formula  symmetry  case  functional  remark  result
tetragonal Zr-Mn-Ru compound Zr4MnRu3  P4/mmm, no. 123  -  DFT (r2SCAN)  -  Vzz at the Mn nucleus 0.40 ×10²¹ V/m²; EFG asymmetry parameter η at the Mn site 0.00; Mn quadrupolar coupling constant CQ (absolute value) 3.18 MHz; highest pure quadrupole resonance frequency of manganese 0.955 MHz
monoclinic B1 K2 Na1 P2  C2/m, no. 12  -  r²SCAN+rVV10 and r²SCAN  -  mean polar LO phonon energy 26 meV
Ni63Ti21P16 amorphous alloy  -  -  DFT (r2SCAN)  a learned potential made the glass  specific mass 7.28 g/cm³
tetragonal palladium arsenide (Pd6As)  P4/mmm, no. 123  -  DFT (r2SCAN)  -  K0 169 GPa
LaAgOS  P4bm  -  DFT (r2SCAN)  without LO-TO splitting  highest phonon wavenumber at q = 0 (without LO–TO splitting) 544 cm^-1
orthorhombic H3 Rb1 Te1  Pnnm, no. 58  -  DFT (r2SCAN)  -  electron band mass 0.31 m_e
4H-stannic selenide  P63mc, no. 186  -  r²SCAN with spin–orbit coupling  The undoped crystal's own electrons and holes change the coefficient by 10 μV/K or more up to 10¹⁸ per cm³ at 600 K and up to 10¹⁹ at 900 K, and the second set's often at heavier doping and lower temperature too. Those values, of which some even have their sign reversed, hang on the gap, and on giving electrons and holes the same relaxation time. r2SCAN usually makes a gap too narrow. HSE06 gives these bands a gap of 1.03 eV  ratio of electrical conductivity to relaxation time at 600 K without doping 0.018 ×10¹⁸ per Ω m s; ratio of electrical conductivity to relaxation time at 900 K without doping 0.31 ×10¹⁸ per Ω m s
Bi4Si3O12  I-43d  -  r²SCAN shifted to the HSE06 gap with spin–orbit coupling  -  absorption threshold for vertical transitions at α = 10 μm⁻¹ 4.97 eV; direct absorption coefficient at 589 nm 0.00 per μm; limiting efficiency of a 0.5-micrometre-thick solar cell based on the direct absorption spectrum 0.0 %
bixbyite yttrium sesquioxide  -  N–N defect pair (N_O–N_O)  hybrid DFT (HSE06)  N_O–N_O(+4) may not be converged; the host may rearrange around N_O–N_O(+4)  binding energy for Fermi level at the host's own trapped hole's level (isolated defects minus complex) -1.67 eV
NaSi2BO6  C2/c  -  DFT (r2SCAN)  -  density of states effective mass for electrons 0.53 m_e; effective DOS Nc (T = 300 K) 9.8e+18 cm^-3; energy separation to the next conduction band 2.40 eV; hole effective mass 3.0 m_e; hole DOS effective mass 3.0 m_e; effective density of states for holes at room temperature 1.3e+20 cm^-3
cubic gallium monoarsenide  -  Be–Ga defect pair (Be_Ga–Ga_As)  DFT (r2SCAN)  -  binding energy for (Be_Ga–Ga_As) (q = 0) formed from Be_Ga (q = -1) + Ga_As (q = +1) (isolated defects minus complex) 0.46 eV; binding energy for (Be_Ga–Ga_As) (q = -1) formed from Be_Ga (q = -1) + Ga_As (q = 0) (isolated defects minus complex) 0.29 eV; binding energy for (Be_Ga–Ga_As) (q = -2) formed from Be_Ga (q = -1) + Ga_As (q = -1) (isolated defects minus complex) -0.35 eV
tetragonal actinium gold aluminum germanide (Ac2Au3Al4Ge)  P-4m2, no. 115  -  DFT (r2SCAN)  -  absorption cross section per unit volume of a small sphere in water from 400 to 700 nm 15 μm²/μm³; absorption cross section per unit volume of a small sphere in water from 700 to 1350 nm 6.5 μm²/μm³
triclinic K1 Ni1 O8 Se2  P-1, no. 2  -  r²SCAN+U  -  energy above the hull (EAH) 62 meV per atom; volumetric mass density 3.73 g/cm³
monoclinic rubidium thallium iron chloride (RbTlFe2Cl8)  C2/m, no. 12  -  r²SCAN+U+rVV10  -  magnetic transition temperature (MFA) 13 K; Curie–Weiss temperature -5.6 K
orthorhombic As1 S2 Sc3  Immm, no. 71  -  r²SCAN+rVV10  -  net spin moment 0.00 μB per atom
a-Al40O60  -  Ti interstitial (Ti_i), mean over sites  DFT (r2SCAN)  the same calculation in HSE06 failed its lab check; a learned potential made the glass  ε(+3/+2) − Ev 2.18 eV; ε(+2/+1) − Ev 3.15 eV; ε(+1/0) − Ev 3.77 eV